First-principles data

[r²SCAN] MgMn2Ga2 in P4/mbm: plasma frequency = 3.62 eV, Fermi velocity vF (rms) = 6.40 ×10⁵ m/s, product of electrical resistivity ρ and carrier mean free path λ = 26.5 ×10⁻¹⁶ Ω m², minimum plasma frequency = 3.31 eV, largest intraband plasma frequency = 4.18 eV, resistivity–mean free path product along the best axis = 18.8 ×10⁻¹⁶ Ω m²
[r²SCAN] As3 La2 Pd1 Pt4 in #115: plasma frequency = 3.50 eV, Fermi velocity vF (rms) = 4.33 ×10⁵ m/s, product of electrical resistivity ρ and carrier mean free path λ = 18.0 ×10⁻¹⁶ Ω m², minimum plasma frequency = 1.95 eV, largest intraband plasma frequency = 4.06 eV, resistivity–mean free path product along the best axis = 13.4 ×10⁻¹⁶ Ω m²
[r²SCAN] Ag5 F4 S1 in #87: plasma frequency = 1.90 eV, Fermi velocity vF (rms) = 2.05 ×10⁵ m/s, product of electrical resistivity ρ and carrier mean free path λ = 29.4 ×10⁻¹⁶ Ω m², minimum plasma frequency = 1.14 eV, largest intraband plasma frequency = 2.87 eV, resistivity–mean free path product along the best axis = 13.3 ×10⁻¹⁶ Ω m²
[r²SCAN] Al13 Zn3 in #38: plasma frequency = 9.52 eV, Fermi velocity vF (rms) = 12.6 ×10⁵ m/s, product of electrical resistivity ρ and carrier mean free path λ = 7.32 ×10⁻¹⁶ Ω m², minimum plasma frequency = 9.40 eV, largest intraband plasma frequency = 9.70 eV, resistivity–mean free path product along the best axis = 7.15 ×10⁻¹⁶ Ω m²
[r²SCAN+rVV10] Hf1 K4 Pu3 Te8 in #166: plasma frequency = 0.35 eV, Fermi velocity vF (rms) = 0.55 ×10⁵ m/s, product of electrical resistivity ρ and carrier mean free path λ = 261 ×10⁻¹⁶ Ω m², minimum plasma frequency = 0.16 eV, largest intraband plasma frequency = 0.41 eV, resistivity–mean free path product along the best axis = 186 ×10⁻¹⁶ Ω m²
[r²SCAN] Co2 Ge2 Tm1 in #139: plasma frequency = 3.16 eV, Fermi velocity vF (rms) = 4.15 ×10⁵ m/s, product of electrical resistivity ρ and carrier mean free path λ = 21.6 ×10⁻¹⁶ Ω m², minimum plasma frequency = 3.08 eV, largest intraband plasma frequency = 3.20 eV, resistivity–mean free path product along the best axis = 20.4 ×10⁻¹⁶ Ω m²
[r²SCAN+U] Cu2 O9 P3 in #12: plasma frequency = 0.32 eV, Fermi velocity vF (rms) = 0.43 ×10⁵ m/s, product of electrical resistivity ρ and carrier mean free path λ = 235 ×10⁻¹⁶ Ω m², minimum plasma frequency = 0.12 eV, largest intraband plasma frequency = 0.39 eV, resistivity–mean free path product along the best axis = 162 ×10⁻¹⁶ Ω m²
[r²SCAN] In2 Ru1 Sc1 in #63: plasma frequency = 3.63 eV, Fermi velocity vF (rms) = 4.95 ×10⁵ m/s, product of electrical resistivity ρ and carrier mean free path λ = 19.3 ×10⁻¹⁶ Ω m², minimum plasma frequency = 3.29 eV, largest intraband plasma frequency = 3.83 eV, resistivity–mean free path product along the best axis = 18.0 ×10⁻¹⁶ Ω m²
[r²SCAN] Sc2Co4GaGe3 in P-4m2: plasma frequency = 2.29 eV, Fermi velocity vF (rms) = 1.89 ×10⁵ m/s, product of electrical resistivity ρ and carrier mean free path λ = 20.0 ×10⁻¹⁶ Ω m², minimum plasma frequency = 1.80 eV, largest intraband plasma frequency = 2.50 eV, resistivity–mean free path product along the best axis = 17.2 ×10⁻¹⁶ Ω m²
[r²SCAN] Ni1 Sc2 Sn2 in #12: plasma frequency = 2.60 eV, Fermi velocity vF (rms) = 2.65 ×10⁵ m/s, product of electrical resistivity ρ and carrier mean free path λ = 21.7 ×10⁻¹⁶ Ω m², minimum plasma frequency = 2.20 eV, largest intraband plasma frequency = 2.86 eV, resistivity–mean free path product along the best axis = 19.2 ×10⁻¹⁶ Ω m²
[r²SCAN] Au4 Si3 Y2 Zn1 in #115: plasma frequency = 4.85 eV, Fermi velocity vF (rms) = 7.72 ×10⁵ m/s, product of electrical resistivity ρ and carrier mean free path λ = 17.0 ×10⁻¹⁶ Ω m², minimum plasma frequency = 4.48 eV, largest intraband plasma frequency = 5.03 eV, resistivity–mean free path product along the best axis = 15.5 ×10⁻¹⁶ Ω m²
[r²SCAN+rVV10] Sr2InSnSe5 in Cmc21: plasma frequency = 1.84 eV, Fermi velocity vF (rms) = 2.69 ×10⁵ m/s, product of electrical resistivity ρ and carrier mean free path λ = 45.3 ×10⁻¹⁶ Ω m², minimum plasma frequency = 0.95 eV, largest intraband plasma frequency = 2.19 eV, resistivity–mean free path product along the best axis = 31.7 ×10⁻¹⁶ Ω m²